First-principles data

AuAg2Ga (#187) | PBEsol | resistivity at 300 K: 6.4 μΩ cm